DFT results

Calculations on CuZnF4 in Cmmm, no. 65 with r2SCAN shifted to the HSE06 gap yield a direct absorption edge (α = 1 μm⁻¹) of 4.10 eV, a calculated blueshift of the absorption onset from the bandgap of 0.12 eV, a direct absorption edge (α = 10 μm⁻¹) of 5.44 eV, a linear absorption coefficient (direct transitions, 589 nm) of 0.00 per μm and a η_max of an ideal 0.5 μm thick solar cell (direct transitions only) of 0.0 %.

Calculations on CsRb2BO3 in Pmmn, no. 59 with r2SCAN shifted to the HSE06 gap yield a direct absorption edge (α = 1 μm⁻¹) of 4.86 eV, a calculated blueshift of the absorption onset from the bandgap of 0.88 eV, a direct absorption edge (α = 10 μm⁻¹) of 5.52 eV, a linear absorption coefficient (direct transitions, 589 nm) of 0.00 per μm and a η_max of an ideal 0.5 μm thick solar cell (direct transitions only) of 0.0 %.